First-principles data

Calculations on Ga_i in orthorhombic SnGa4O7 [Pmn21] with r²SCAN with HSE06 band edges (remark: further charges may be stable) yield a unpaired electrons (charge +3) of 0.00, a unpaired electrons (charge +2) of 1 and a unpaired electrons (charge +1) of 0.00.
With r²SCAN+rVV10 with HSE06 band edges, we obtain for W_i in 2H-WS2 a unpaired electrons (charge +3) of 3, a unpaired electrons (charge +2) of 2, a unpaired electrons (charge +1) of 1, a unpaired electrons (charge 0) of 0.00, a unpaired electrons (charge -1) of 1 and a unpaired electrons (charge -2) of 0.00.
Calculations on V_P in monoclinic ordered ZnSnAs0.5P1.5 [C2] (Wyckoff 4c, x = 0.25, y = 0.26, z = 0.77) with r²SCAN with HSE06 band edges (remark: further charges may be stable) yield a unpaired electrons (charge +1) of 0.00, a unpaired electrons (charge 0) of 1 and a unpaired electrons (charge -1) of 0.00.
With r²SCAN with HSE06 band edges, we obtain for V_W in monoclinic W2LaRbO8 [C2/m] (site multiplicity 4, Wyckoff letter i, coordinates 0.3, 0, 0.07) a unpaired electrons (charge -6) of 0.00.
With r²SCAN with HSE06 band edges, we obtain for N_i in InN (remark: further charges may be stable) a unpaired electrons (charge +3) of 0.00, a unpaired electrons (charge +2) of 1 and a unpaired electrons (charge +1) of 2.
Calculations on interstitial As in Al7BN8 [Cm] with r²SCAN with HSE06 band edges yield a unpaired electrons (charge +5) of 0.00, a unpaired electrons (charge +3) of 0.00, a unpaired electrons (charge +2) of 1, a unpaired electrons (charge +1) of 0.00, a unpaired electrons (charge 0) of 1 and a unpaired electrons (charge -1) of 0.00.
Calculations on O_i in triclinic Hf3CeO8 [P-1] with r²SCAN with HSE06 band edges yield a unpaired electrons (charge +2) of 0.00, a unpaired electrons (charge +1) of 1, a unpaired electrons (charge 0) of 0.00 and a unpaired electrons (charge -2) of 0.00.
Calculations on Mg_Ga in defect chalcopyrite Ga2ZnSe4 (Wyckoff 2c, x = 0, y = 0.5, z = 0.25) with r²SCAN with HSE06 band edges (remark: further charges may be stable) yield a unpaired electrons (charge 0) of 1 and a unpaired electrons (charge -1) of 0.00.
Calculations on F_O in triclinic Ba3V2O18P4 [P-1] (site multiplicity 2, Wyckoff letter i, coordinates 0.27, 0.69, 0.98) with r²SCAN with HSE06 band edges (remark: further charges may be stable) yield a unpaired electrons (charge +1) of 0.00 and a unpaired electrons (charge 0) of 1.
Calculations on V_Cd in cubic ordered Mg0.125Cd0.875Te [F-43m] (site multiplicity 4, Wyckoff letter b, coordinates 0.5, 0.5, 0.5) with r²SCAN+rVV10 with HSE06 band edges (remark: further charges may be stable) yield a unpaired electrons (charge +2) of 0.00, a unpaired electrons (charge -1) of 1 and a unpaired electrons (charge -2) of 0.00.
With r²SCAN+rVV10 with HSE06 band edges, we obtain for vanadium incorporated on the Zn sublattice in trigonal Zn2SrSb2 [P-3m1] (remark: further charges may be stable) a unpaired electrons (charge 0) of 3.
With r²SCAN with HSE06 band edges, we obtain for N_O in monoclinic Au2Se4O11 [C2/c] (8f site at (0.1, 0.01, 0.5)) a unpaired electrons (charge +3) of 0.00, a unpaired electrons (charge +2) of 1, a unpaired electrons (charge 0) of 1 and a unpaired electrons (charge -1) of 0.00.
Calculations on V_As in monoclinic Zn2As2O7 [C2/c] (8f site at (0.1, 0.0, 0.31)) with r²SCAN with HSE06 band edges yield a unpaired electrons (charge -4) of 1.
With r²SCAN with HSE06 band edges, we obtain for V_K in orthorhombic CdK2O2 [Pbcn] (remark: further charges may be stable) a unpaired electrons (charge 0) of 1 and a unpaired electrons (charge -1) of 0.00.
With r²SCAN+rVV10 with HSE06 band edges, we obtain for Se_Br in tetragonal ThNBr [P4/nmm] (remark: further charges may be stable) a unpaired electrons (charge 0) of 1 and a unpaired electrons (charge -1) of 0.00.
Calculations on V_Mg in orthorhombic CdMg2S3 [Fdd2] (site at 0 0 0, multiplicity 8, Wyckoff letter a) with r²SCAN with HSE06 band edges (remark: further charges may be stable) yield a unpaired electrons (charge +4) of 0.00, a unpaired electrons (charge +2) of 0.00, a unpaired electrons (charge -1) of 1 and a unpaired electrons (charge -2) of 0.00.
Calculations on V_Ba in monoclinic Ba2GeO4 [P21/c] (4e site (0.32, 0.66, 0.58)) with r²SCAN with HSE06 band edges yield a unpaired electrons (charge +2) of 0.00, a unpaired electrons (charge 0) of 0.00, a unpaired electrons (charge -1) of 1 and a unpaired electrons (charge -2) of 0.00.
Calculations on Ge on Sb's site in BaSb2F12 [P-1] with r²SCAN+rVV10 with HSE06 band edges (remark: further charges may be stable) yield a unpaired electrons (charge 0) of 1 and a unpaired electrons (charge -1) of 0.00.
Calculations on Bi on C's site in C [Fd-3m] with r²SCAN with HSE06 band edges yield a unpaired electrons (charge +1) of 0.00, a unpaired electrons (charge 0) of 1 and a unpaired electrons (charge -1) of 0.00.
Calculations on Fe_i in GaSb with r²SCAN+rVV10 with HSE06 band edges (remark: further charges may be stable) yield a unpaired electrons (charge +1) of 3 and a unpaired electrons (charge 0) of 2.
With r²SCAN with HSE06 band edges, we obtain for P on Ge's site in AgGeSiP3 [Cm] a unpaired electrons (charge 0) of 1 and a unpaired electrons (charge -1) of 0.00.
Calculations on Fe_Sc in monoclinic ScTbRb2Te4 [P2/m] with r²SCAN+rVV10 with HSE06 band edges yield a unpaired electrons (charge 0) of 5 and a unpaired electrons (charge -1) of 4.
Calculations on Vac_O in palmierite-type V2Ba3O8 (Wyckoff 6c, x = 0, y = 0, z = 0.33) with r²SCAN with HSE06 band edges (remark: further charges may be stable) yield a unpaired electrons (charge +2) of 0.00, a unpaired electrons (charge +1) of 1 and a unpaired electrons (charge 0) of 0.00.
With r²SCAN with HSE06 band edges, we obtain for Ca_i in tetragonal Ca3BN3 [P4/mmm] (remark: further charges may be stable) a unpaired electrons (charge +2) of 0.00, a unpaired electrons (charge +1) of 1 and a unpaired electrons (charge 0) of 0.00.
With r²SCAN with HSE06 band edges, we obtain for F_O in monoclinic Mo4BiCs5O16 [C2/c] (8f site at (0.2, 0.44, 0.49)) a unpaired electrons (charge +1) of 0.00, a unpaired electrons (charge 0) of 1 and a unpaired electrons (charge -1) of 0.00.
Calculations on Zr_i in monoclinic Zr2La2O7 [C2/m] with r²SCAN with HSE06 band edges (remark: further charges may be stable) yield a unpaired electrons (charge -3) of 1.
Calculations on As on Te's site in K2Te3 [Pnma] (site 4c at 0.38 0.25 0.19) with r²SCAN+rVV10 with HSE06 band edges (remark: further charges may be stable) yield a unpaired electrons (charge 0) of 1 and a unpaired electrons (charge -1) of 0.00.